Simulation summary

formula & symmetry & functional & result \\
\hline
Ac1 Cl1 H2 O2 & P2_1/m, No. 11 & r²SCAN & NN O–H separation 0.97 Å; NN Ac–O separation 2.54 Å; NN H–Cl separation 2.69 Å \\
Al1 Cu1 Ir1 Ti1 & F-43m, No. 216 & r²SCAN & NN Ir–Al separation 2.62 Å; NN Ti–Cu separation 2.62 Å; NN Ti–Ir separation 2.62 Å \\
Nd2AlGe6 & C2/m & r²SCAN & dNN(Ge–Ge) 2.48 Å; NN Al–Ge separation 2.54 Å; NN Nd–Ge separation 3.13 Å \\
C2H5N5 & P31 & r2SCAN+rVV10 & NN H–N separation 1.04 Å; NN C–H separation 1.09 Å; dNN(N–N) 1.30 Å; NN C–N separation 1.33 Å \\